trigonal NiCo2TaSi5 (P3m1, no. 156)
functional: PBEsol
unit cell volume (9 atoms): 120.4 Å³

rhombohedral LuCsS2 (R-3m, no. 166)
functional: SevenNet-0+D3(BJ) (machine-learned potential)
unit cell volume (hexagonal axes): 326.9 Å³
number of atoms in the cell: 12

tetragonal AlCsTe2 (I4/mcm, no. 140)
functional: TPSS
unit cell volume (16 atoms): 611.3 Å³

monoclinic SnBi4SiO10 (Cm, no. 8)
functional: r²SCAN
unit cell volume: 481.9 Å³
number of atoms in the cell: 32